First-principles data

PET-OMAD-S (machine-learned potential) predicts that CaMgSi (Pnma) has a unit-cell volume of 267.1 Å³, a number of atoms in the cell of 12 and a volume per atom of 22.26 Å³.

revTPSS predicts that Au2Pd9Mn (P4/mmm) has a unit-cell volume (12 atoms) of 179.0 Å³.

PBEsol predicts that AuFeLa3 (C2/m) has a unit-cell volume (Z = 4) of 523.3 Å³ and a volume per atom of 26.17 Å³.

r²SCAN+rVV10 predicts that spinel Cu2GeO4 has a unit-cell volume (28 atoms) of 296.0 Å³.

r²SCAN gives MnPd2Cu2Au (Pmc21) a unit-cell volume (12 atoms) of 170.6 Å³.

r²SCAN gives Fe2TaZr (Fm-3m) a unit-cell volume of 242.9 Å³ and a number of formula units Z of 4.

r²SCAN predicts that CuO (copper(II) oxide) (P42/mmc) has a unit-cell volume of 43.16 Å³, a number of formula units Z of 2 and a volume per atom of 10.79 Å³.

PBE predicts that SnO2 (stannic oxide) (I-4) has a unit-cell volume of 578.3 Å³ and a number of formula units Z of 8.

r²SCAN gives CaCs2P2O7 (Cm) a unit-cell volume (24 atoms) of 399.1 Å³ and a volume per atom of 16.63 Å³.

PBE predicts that KNbO3 (Amm2) has a unit-cell volume (Z = 2) of 134.3 Å³.

optB88-vdW predicts that NiRh2Zn3 (P4/mmm) has a unit-cell volume (Z = 1) of 79.21 Å³.

PET-OMAD-S (machine-learned potential) gives InMgP2C2 (Pmm2) a unit-cell volume of 101.6 Å³, a number of formula units Z of 1 and a volume per atom of 16.93 Å³.

WC gives VZn3 (Pm-3m) a unit-cell volume (4 atoms) of 53.31 Å³.

r²SCAN predicts that AuTePSe (R3m) has a unit-cell volume (hexagonal axes, Z = 3) of 321.9 Å³.

PBEsol predicts that WTaAs2 (Imm2) has a unit-cell volume (8 atoms) of 132.0 Å³.

PBEsol predicts that GaInAg2Sr (Imm2) has a unit-cell volume (Z = 2) of 227.9 Å³ and a volume per atom of 22.79 Å³.

PET-MAD-S 1.6 (machine-learned potential) predicts that GaInCu2S4 (I-4) has a unit-cell volume of 357.9 Å³ and a number of formula units Z of 2.

SevenNet-0 (machine-learned potential) predicts that CdSnP2 (Pmn21) has a unit-cell volume of 212.9 Å³ and a number of atoms in the cell of 8.

PBEsol predicts that Nb2TiSi2C5 (P3m1) has a unit-cell volume of 122.3 Å³, a number of atoms in the cell of 10 and a volume per atom of 12.23 Å³.

PBEsol predicts that AlAg (P-6m2) has a unit-cell volume (Z = 1) of 32.36 Å³ and a volume per atom of 16.18 Å³.

r²SCAN+D3(BJ)-ATM gives Ge2Sn4SiC (Amm2) a unit-cell volume (16 atoms) of 397.1 Å³.

r²SCAN+D3(BJ) predicts that AuCs5I4 (I4/mmm) has a unit-cell volume of 1112 Å³ and a number of atoms in the cell of 20.

PBEsol gives Co3Ge2 (P4/mmm) a unit-cell volume (10 atoms) of 116.2 Å³.

BEEF-vdW gives GaMn2Nb (Fm-3m) a unit-cell volume of 216.2 Å³ and a number of formula units Z of 4.